Computed values

Task: estimate the r²SCAN with HSE06 band edges result for Vac(Nb) in niobium iron antimonide half-Heusler.
Answer: ZPL position for hole capture by a center of charge -2 0.68 eV, Franck–Condon shift for hole capture at charge -2 0.08 eV, E_em (radiative h⁺ capture, initial charge -2) 0.60 eV and emission FWHM at 300 K for hole capture in charge state -2 0.15 eV

Q: What does r²SCAN+rVV10 with HSE06 band edges give for Vac(Sb) in Al4 Ga1 Sb5 (Imm2, orthorhombic) (2b position, fractional coordinates 0, 0.5, 0.75) (remark: further charges may be stable)?
A: The ZPL position for electron capture by a center of charge -2 is 0.86 eV, the relaxation energy for electron capture in charge state -2 is 0.12 eV, the mean phonon energy of the q → q − 1 electron-capture transition with q = -2 is 26 meV, the lower bound on the Huang–Rhys factor S for electron capture in charge state -2 is 4.7, the classical NMP barrier (e⁻ capture, initial charge state -2) is 1.11 eV and the emission peak energy for radiative electron capture in charge state -2 is 0.73 eV.

Q: What does r²SCAN with HSE06 band edges give for F(O) in Ba1 C1 F2 O3 Zn1 (P63/m, hexagonal) (remark: further charges may be stable)?
A: The ZPL position for hole capture by a center of charge -1 is 3.68 eV, the Franck–Condon shift for hole capture at charge -1 is 1.62 eV, the avg. phonon energy (h⁺ capture at q = -1) is 79 meV, the classical activation barrier to radiationless hole capture at a centre of charge -1 is 0.66 eV, the E_em (radiative h⁺ capture, initial charge -1) is 2.06 eV and the emission FWHM at 300 K for hole capture in charge state -1 is 0.88 eV.

Task: estimate the r²SCAN with HSE06 band edges result for Vac(O) in LiTaO3 (lithium metatantalate) (Pnma, orthorhombic) (4c (0.39, 0.25, 0.69)) (remark: further charges may be stable).
Answer: ZPL position for hole capture by a center of charge +1 3.77 eV, Franck–Condon shift for hole capture at charge +1 0.88 eV, avg. phonon energy (h⁺ capture at q = +1) 72 meV, lower bound to the Huang-Rhys S factor for hole capture at a centre in charge state +1 12.1, classical activation barrier to radiationless hole capture at a centre of charge +1 2.37 eV and E_em (radiative h⁺ capture, initial charge +1) 2.89 eV

Q: What does r²SCAN+rVV10 with HSE06 band edges give for Sr(Au) in Au2 S2 Sr1 (I41/amd, tetragonal)?
A: The ZPL position for hole capture by a center of charge 0 is 1.77 eV, the Franck–Condon shift for hole capture at charge 0 is 0.27 eV, the avg. phonon energy (h⁺ capture at q = 0) is 12 meV, the classical activation barrier to radiationless hole capture at a centre of charge 0 is 2.08 eV, the E_em (radiative h⁺ capture, initial charge 0) is 1.50 eV and the emission FWHM at 300 K for hole capture in charge state 0 is 0.28 eV.

Task: estimate the r²SCAN+rVV10 with HSE06 band edges result for Ta(Zn) in zincblende zinc telluride.
Answer: ZPL position for hole capture by a center of charge 0 1.65 eV, Franck–Condon shift for hole capture at charge 0 0.23 eV, avg. phonon energy (h⁺ capture at q = 0) 16 meV, lower bound to the Huang-Rhys S factor for hole capture at a centre in charge state 0 14.7, classical activation barrier to radiationless hole capture at a centre of charge 0 2.12 eV and E_em (radiative h⁺ capture, initial charge 0) 1.41 eV

Q: What does r²SCAN with HSE06 band edges give for Vac(S) in Ca1 Cu1 F1 S1 (P4/nmm, tetragonal) (remark: further charges may be stable)?
A: The ZPL position for hole capture by a center of charge -1 is 2.70 eV, the Franck–Condon shift for hole capture at charge -1 is 0.72 eV, the avg. phonon energy (h⁺ capture at q = -1) is 20 meV, the lower bound to the Huang-Rhys S factor for hole capture at a centre in charge state -1 is 35.3, the classical activation barrier to radiationless hole capture at a centre of charge -1 is 1.37 eV and the E_em (radiative h⁺ capture, initial charge -1) is 1.98 eV.

Q: What does r²SCAN with HSE06 band edges give for Li(Be) in orthorhombic beryllium silicon nitride (Pna21, orthorhombic) (remark: further charges may be stable)?
A: The ZPL position for electron capture by a center of charge 0 is 5.24 eV, the relaxation energy for electron capture in charge state 0 is 0.83 eV, the mean phonon energy of the q → q − 1 electron-capture transition with q = 0 is 97 meV, the lower bound on the Huang–Rhys factor S for electron capture in charge state 0 is 8.5, the classical NMP barrier (e⁻ capture, initial charge state 0) is 5.85 eV and the emission peak energy for radiative electron capture in charge state 0 is 4.41 eV.

Q: What does r²SCAN with HSE06 band edges give for O(i) in Mg1 O4 Te1 (P2/c, monoclinic) (remark: further charges may be stable)?
A: The ZPL position for electron capture by a center of charge +1 is 2.38 eV and the relaxation energy for electron capture in charge state +1 is 2.07 eV.

Task: estimate the r²SCAN+rVV10 with HSE06 band edges result for Al(Ge) in Ge1 K4 Se4 (P-43n, cubic) (6c (0.25, 0.5, 0)).
Answer: ZPL position for electron capture by a center of charge 0 2.25 eV, relaxation energy for electron capture in charge state 0 0.92 eV, mean phonon energy of the q → q − 1 electron-capture transition with q = 0 21 meV, lower bound on the Huang–Rhys factor S for electron capture in charge state 0 42.8, classical NMP barrier (e⁻ capture, initial charge state 0) 0.49 eV and emission peak energy for radiative electron capture in charge state 0 1.34 eV

Task: estimate the r²SCAN+rVV10 with HSE06 band edges result for Vac(S) in S2 Sb2 Se1 (Pnma, orthorhombic) (4c (0.36, 0.25, 0.77)) (remark: By its imaginary polar vibration the perfect crystal would distort at 0 K, and these numbers are for the undistorted form).
Answer: ZPL position for electron capture by a center of charge +2 0.45 eV, relaxation energy for electron capture in charge state +2 0.61 eV, mean phonon energy of the q → q − 1 electron-capture transition with q = +2 9 meV, lower bound on the Huang–Rhys factor S for electron capture in charge state +2 65.6 and classical NMP barrier (e⁻ capture, initial charge state +2) 0.01 eV

Task: estimate the r²SCAN with HSE06 band edges result for N(As) in Na3As (trisodium arsenide) (P63/mmc, hexagonal) (remark: further charges may be stable).
Answer: ZPL position for electron capture by a center of charge +1 0.47 eV, relaxation energy for electron capture in charge state +1 0.28 eV, mean phonon energy of the q → q − 1 electron-capture transition with q = +1 22 meV, lower bound on the Huang–Rhys factor S for electron capture in charge state +1 12.4 and classical NMP barrier (e⁻ capture, initial charge state +1) 0.03 eV

Q: What does r²SCAN with HSE06 band edges give for C(O) in ZnSeO3 (zinc selenite) (Pnma, orthorhombic) (Wyckoff position 8d at (0.19, 0.08, 0.37)) (remark: further charges may be stable)?
A: The ZPL position for hole capture by a center of charge -2 is 2.78 eV, the Franck–Condon shift for hole capture at charge -2 is 1.27 eV, the avg. phonon energy (h⁺ capture at q = -2) is 32 meV, the lower bound to the Huang-Rhys S factor for hole capture at a centre in charge state -2 is 39.6, the classical activation barrier to radiationless hole capture at a centre of charge -2 is 0.45 eV and the E_em (radiative h⁺ capture, initial charge -2) is 1.51 eV.

Q: What does r²SCAN with HSE06 band edges give for Fe(Si) in 3C-carborundum (F-43m, cubic)?
A: The ZPL position for electron capture by a center of charge +1 is 1.22 eV, the relaxation energy for electron capture in charge state +1 is 0.24 eV, the mean phonon energy of the q → q − 1 electron-capture transition with q = +1 is 83 meV, the lower bound on the Huang–Rhys factor S for electron capture in charge state +1 is 2.9, the classical NMP barrier (e⁻ capture, initial charge state +1) is 1.03 eV and the emission peak energy for radiative electron capture in charge state +1 is 0.98 eV.

Q: What does r²SCAN with HSE06 band edges give for F(O) in B2 Mo1 O9 Pr2 (P-1, triclinic) (Wyckoff position 2i (0.36, 0.06, 0.38)) (remark: further charges may be stable)?
A: The ZPL position for hole capture by a center of charge 0 is 3.32 eV, the Franck–Condon shift for hole capture at charge 0 is 1.05 eV, the avg. phonon energy (h⁺ capture at q = 0) is 78 meV, the lower bound to the Huang-Rhys S factor for hole capture at a centre in charge state 0 is 13.5, the classical activation barrier to radiationless hole capture at a centre of charge 0 is 1.24 eV and the E_em (radiative h⁺ capture, initial charge 0) is 2.28 eV.

Q: What does r²SCAN with HSE06 band edges give for Co(Nb) in ferroelectric lithium metaniobate (R3c, rhombohedral) (remark: further charges may be stable)?
A: The ZPL position for electron capture by a center of charge -1 is 2.81 eV, the relaxation energy for electron capture in charge state -1 is 0.77 eV, the mean phonon energy of the q → q − 1 electron-capture transition with q = -1 is 82 meV, the lower bound on the Huang–Rhys factor S for electron capture in charge state -1 is 9.4, the classical NMP barrier (e⁻ capture, initial charge state -1) is 1.33 eV and the emission peak energy for radiative electron capture in charge state -1 is 2.03 eV.

Q: What does r²SCAN+rVV10 with HSE06 band edges give for F on Se's site in CsTmZnSe3 (Cmcm) (site 8f at 0 0.38 0.56)?
A: The ZPL position for hole capture by a center of charge -1 is 1.97 eV, the Franck–Condon shift for hole capture at charge -1 is 0.89 eV, the avg. phonon energy (h⁺ capture at q = -1) is 21 meV, the lower bound to the Huang-Rhys S factor for hole capture at a centre in charge state -1 is 42.8, the classical activation barrier to radiationless hole capture at a centre of charge -1 is 0.33 eV and the E_em (radiative h⁺ capture, initial charge -1) is 1.08 eV.

Task: estimate the r²SCAN+rVV10 with HSE06 band edges result for Vac(O) in cubic antiperovskite K3OI (remark: further charges may be stable).
Answer: ZPL position for electron capture by a center of charge +2 1.78 eV, relaxation energy for electron capture in charge state +2 0.49 eV, mean phonon energy of the q → q − 1 electron-capture transition with q = +2 31 meV, lower bound on the Huang–Rhys factor S for electron capture in charge state +2 15.5, classical NMP barrier (e⁻ capture, initial charge state +2) 0.86 eV and emission peak energy for radiative electron capture in charge state +2 1.29 eV

Q: What does HSE give for N on O's site in SrIn2O4 (Pnma) (site 4c at 0.29 0.25 0.83) (remark: further charges may be stable)?
A: The ZPL position for hole capture by a center of charge -1 is 1.85 eV, the Franck–Condon shift for hole capture at charge -1 is 0.93 eV, the avg. phonon energy (h⁺ capture at q = -1) is 45 meV, the lower bound to the Huang-Rhys S factor for hole capture at a centre in charge state -1 is 20.5, the classical activation barrier to radiationless hole capture at a centre of charge -1 is 0.23 eV and the E_em (radiative h⁺ capture, initial charge -1) is 0.92 eV.

Q: What does r²SCAN with HSE06 band edges give for interstitial Li in Li8Ta2O9 (P-1) (remark: further charges may be stable)?
A: The ZPL position for hole capture by a center of charge 0 is 4.82 eV, the Franck–Condon shift for hole capture at charge 0 is 1.03 eV, the avg. phonon energy (h⁺ capture at q = 0) is 88 meV, the lower bound to the Huang-Rhys S factor for hole capture at a centre in charge state 0 is 11.6, the classical activation barrier to radiationless hole capture at a centre of charge 0 is 3.50 eV and the E_em (radiative h⁺ capture, initial charge 0) is 3.80 eV.

Q: What does r²SCAN with HSE06 band edges give for N(O) in ZnInGaO4 (IGZO) (Cmcm, orthorhombic) (at (x, y, z) = (0.24, 0.51, 0.25), Wyckoff 8g)?
A: The ZPL position for hole capture by a center of charge -1 is 1.37 eV, the Franck–Condon shift for hole capture at charge -1 is 0.57 eV, the avg. phonon energy (h⁺ capture at q = -1) is 34 meV, the lower bound to the Huang-Rhys S factor for hole capture at a centre in charge state -1 is 16.7, the classical activation barrier to radiationless hole capture at a centre of charge -1 is 0.29 eV and the E_em (radiative h⁺ capture, initial charge -1) is 0.81 eV.

Q: What does r²SCAN with HSE06 band edges give for Ge(P) in K1 P3 Si2 (C2/c, monoclinic) (8f site at (0.13, 0.19, 0.32))?
A: The ZPL position for hole capture by a center of charge -1 is 0.98 eV, the Franck–Condon shift for hole capture at charge -1 is 0.32 eV, the avg. phonon energy (h⁺ capture at q = -1) is 30 meV, the lower bound to the Huang-Rhys S factor for hole capture at a centre in charge state -1 is 11.0, the classical activation barrier to radiationless hole capture at a centre of charge -1 is 0.33 eV and the E_em (radiative h⁺ capture, initial charge -1) is 0.66 eV.

Task: estimate the r²SCAN with HSE06 band edges result for Ca(Hf) in Ca6 Hf1 O8 (Fm-3m, cubic) (remark: further charges may be stable).
Answer: ZPL position for electron capture by a center of charge -1 3.88 eV, relaxation energy for electron capture in charge state -1 0.89 eV, mean phonon energy of the q → q − 1 electron-capture transition with q = -1 51 meV, lower bound on the Huang–Rhys factor S for electron capture in charge state -1 17.4, classical NMP barrier (e⁻ capture, initial charge state -1) 2.51 eV and emission peak energy for radiative electron capture in charge state -1 2.99 eV

Task: estimate the r²SCAN with HSE06 band edges result for Cd(Cs) in Cd1 Cs1 O9 P3 (Pnma, orthorhombic).
Answer: ZPL position for hole capture by a center of charge 0 3.76 eV, Franck–Condon shift for hole capture at charge 0 1.89 eV, avg. phonon energy (h⁺ capture at q = 0) 40 meV, lower bound to the Huang-Rhys S factor for hole capture at a centre in charge state 0 46.9, classical activation barrier to radiationless hole capture at a centre of charge 0 0.46 eV and E_em (radiative h⁺ capture, initial charge 0) 1.87 eV